Compound, Symmetry, Theory, ΔHf [eV per atom]
tetragonal La3Co2(CN)2N, I4/mmm, DFT-r2SCAN, -0.78